| Crystal | Symmetry | Case | measured | Functional | Mean density of states in a window of roughly ±0.4 eV centred on EF [states/eV per atom] | Spin polarisation in the vicinity of the Fermi level [%] | Largest single-site spin moment (m_max) [μB] |
|---|---|---|---|---|---|---|---|
| Co₃AsO₈ | R3̄m, rhombohedral | at 20 GPa | - | r2SCAN meta-GGA | 0.448 | -92.20 | 0.527 |
| Fe-Al compound Fe₃Al | Pm3̄n, cubic | - | Fe3Al (Fm-3m): ordered moment 2.14 μB (for Fe, Fe I site) | DFT-LDA | 0.876 | 10.75 | 1.924 |